{"formula": "orthorhombic Y2CuSn6", "sg": "Cmmm", "xc": "DFT-r2SCAN", "bulk modulus B [GPa]": 66}
{"formula": "orthorhombic NiIn10S10", "sg": "Pbam", "xc": "DFT-r2SCAN", "Vzz(Ni) [×10²¹ V/m²]": 1.86, "η of the EFG at Ni": 0.67, "modulus of the nickel nuclear quadrupole coupling e²Qq/h [MHz]": 7.27, "highest nuclear quadrupole resonance frequency of nickel [MHz]": 3.90}
{"formula": "Ca3MgSe4", "sg": "P4/mmm", "xc": "r2SCAN+rVV10", "electron effective mass [m₀]": 0.43}
{"formula": "tetragonal MoCoPt2", "sg": "P4/mmm", "xc": "DFT-PBEsol", "electronic DOS in a window of about ±0.2 eV centered on the Fermi energy [states/eV per atom]": 1.309, "average vF [10⁵ m/s]": 2.628, "spin polarisation near the Fermi level [%]": 17.92, "max. atomic spin moment ms [μB]": 0.665}
{"formula": "BaBi2O6", "sg": "P-31m", "case": "(10-11) surface, 7.4 Å film", "xc": "DFT (LDA)", "γ_surf [J m⁻²]": 0.80}
{"formula": "β-O", "sg": "R-3m", "case": "+1% biaxial strain in the (0001) plane", "xc": "DFT (LDA)", "atomic volume [Å^3/atom]": 14.6}
{"formula": "tetragonal CaAu2F12", "sg": "P-4m2", "case": "valence-band holes", "xc": "HSE06 + SOC", "remark": "The holes are so heavy that they may hop rather than move in bands, which the calculation assumes", "maximum PF/τ at 300 K [×10¹⁰ W/(m K² s)]": 9.5, "maximum PF/τ at 600 K [×10¹⁰ W/(m K² s)]": 14, "maximum PF/τ at 900 K [×10¹⁰ W/(m K² s)]": 13}
{"formula": "CdI2-type TiTe2", "case": "-3% (11-20) biaxial strain, out-of-plane dimension fixed", "xc": "r2SCAN+D3(BJ)", "average distance from each atom to its closest neighbor [angstrom]": 2.723, "smallest first-neighbour distance of titanium [angstrom]": 2.723, "longest Ti bond length in the first coordination shell [angstrom]": 2.746}